Within DFT (r2SCAN), tetragonal CoTa4B (#124) is found to have a permittivity at 633 nm (ε1) of -0.73 and a permittivity at 633 nm (ε2) of 29.